r²SCAN run on LaNiN3 (lanthanum nickel nitride) (C2/m) finished: volume of the unit cell (20 atoms) = 320.4 Å³, volume per atom = 16.02 Å³